First-principles data

According to rev-vdW-DF2, TiSnPt2S2Se6 (#8) has an energy of mixing from SnPtSSe3 and TiPtSSe3 in the C2/m structure of 25.77 meV/atom.